DFT results

1. NbFeNi2 in No. 139: r²SCAN volume of the unit cell 99.52 Å³, number of formula units Z 2
2. PtNiCoAl3 in P4mm: AM05 volume of the conventional unit cell 74.66 Å³, number of atoms in the cell 6, volume per atom 12.44 Å³
3. Cd4SSe2Te in P3m1: PBEsol volume of the unit cell 230.1 Å³, number of formula units Z 1, volume per atom 28.77 Å³
4. KNaLiVTe4 in No. 82: PET-MAD-S 1.6+D3(BJ) (machine-learned potential) conventional cell volume 525.2 Å³, number of formula units Z 2, volume per atom 32.83 Å³